DFT results

Formula & Symmetry & Case & Theory & Remark & Result \\
\hline
ordered Ba$_{0.25}$Sr$_{0.75}$F$_{2}$ & Pm-3m & F interstitial (F$_{\mathrm{i}}$) & r2SCAN with HSE06 band edges & - & transition level below conduction band (+1/0) 8.27 eV; transition level above valence band (0/-1) 1.66 eV; transition level below conduction band (0/-1) 6.96 eV \\
anatase TiO$_{2}$ & - & O vacancy (V$_{\mathrm{O}}$) & HSE06 & further charges may be stable & transition level below conduction band (+2/+1) 0.02 eV; transition level below conduction band (+1/0) 0.00 eV \\
Rb2Cd(SeO3)2 & R-3m & Cd vacancy & HSE06 & - & transition level below conduction band (+3/+2) 5.29 eV; transition level below conduction band (+2/+1) 5.04 eV; transition level below conduction band (+1/0) 4.77 eV \\
LaAg$_{3}$P$_{2}$S$_{8}$ & C2/c & As at the S position (As$_{\mathrm{S}}$), crystallographic site 8f, atomic coordinates (0.13, 0.05, 0.02) & HSE06 & - & transition level below conduction band (+1/0) 2.76 eV; transition level above valence band (0/-1) 1.34 eV; transition level below conduction band (0/-1) 1.70 eV \\
ringwoodite (Mg$_{2}$SiO$_{4}$) & - & Al at the Mg position (Al$_{\mathrm{Mg}}$) & r2SCAN with HSE06 band edges & further charges may be stable & transition level below conduction band (+1/0) 0.50 eV \\
BaAuSF & Cmme & S-on-F antisite (S$_{\mathrm{F}}$) & r2SCAN with HSE06 band edges & further charges may be stable & transition level below conduction band (0/-1) 2.23 eV \\
Sr$_{2}$Bi$_{2}$O$_{7}$ & Imma & Bi-on-Sr antisite (Bi$_{\mathrm{Sr}}$), Wyckoff position 4a (0, 0, 0) & r2SCAN with HSE06 band edges & - & transition level below conduction band (+1/0) 0.01 eV \\
LiPrO2 & P21/c & Fe on Li's site & r2SCAN with HSE06 band edges & further charges may be stable; 4f levels left out & transition level below conduction band (+3/+2) 4.40 eV; transition level above valence band (+2/+1) 2.17 eV; transition level below conduction band (+2/+1) 2.79 eV; transition level above valence band (+1/0) 3.31 eV; transition level below conduction band (+1/0) 1.65 eV \\
theta-Al$_{2}$O$_{3}$ & - & N at the O position (N$_{\mathrm{O}}$), Wyckoff 4i, at 0.5 0 0.76 in direct coordinates & HSE06 & - & transition level below conduction band (+1/0) 5.29 eV; transition level above valence band (0/-1) 3.30 eV; transition level below conduction band (0/-1) 3.28 eV \\
YP$_{5}$O$_{14}$ & C2/c & O interstitial (O$_{\mathrm{i}}$) & r2SCAN with HSE06 band edges & - & transition level below conduction band (+2/+1) 7.34 eV; transition level above valence band (+1/0) 1.88 eV; transition level below conduction band (+1/0) 5.61 eV; transition level above valence band (0/-1) 2.50 eV; transition level below conduction band (0/-1) 4.99 eV \\
chalcopyrite ZnSnP$_{2}$ & I-42d & Al at the Zn position (Al$_{\mathrm{Zn}}$) & r2SCAN with HSE06 band edges & - & transition level below conduction band (+1/0) 0.01 eV \\
zincblende ZnSe & - & interstitial Ti (Ti$_{\mathrm{i}}$) & DD-RSH-CAM & further charges may be stable & transition level below conduction band (+3/+2) 2.65 eV; transition level above valence band (+2/+1) 2.30 eV \\
wurtzite ZnO & P63mc & Y on Zn's site & HSE06 & further charges may be stable & transition level below conduction band (+1/0) 0.03 eV \\
beta-LiAsSe$_{2}$ & - & Li interstitial (Li$_{\mathrm{i}}$) & r2SCAN with HSE06 band edges & - & transition level below conduction band (+1/0) 0.02 eV \\
Al$_{2}$Sn(BO$_{3}$)$_{2}$F$_{2}$ & I4$_{1}$/amd & S at the F position (S$_{\mathrm{F}}$) & r2SCAN with HSE06 band edges & - & transition level below conduction band (+2/+1) 5.04 eV; transition level above valence band (+1/0) 1.11 eV; transition level below conduction band (+1/0) 4.22 eV; transition level above valence band (0/-1) 2.34 eV; transition level below conduction band (0/-1) 2.99 eV \\
Mg$_{3}$Al$_{14}$O$_{24}$ & Cm & Mg vacancy (V$_{\mathrm{Mg}}$), Wyckoff position 2a (0.51, 0, 0.76) & HSE06 & further charges may be stable & transition level below conduction band (+2/+1) 5.94 eV; transition level above valence band (+1/-1) 1.01 eV; transition level below conduction band (+1/-1) 5.43 eV; transition level above valence band (-1/-2) 1.12 eV; transition level below conduction band (-1/-2) 5.31 eV \\